When the Hg-Cu compound HgCu4 in I4/m is calculated with WC, the unit cell volume is 131.2 Å³ and the number of atoms in the cell is 10.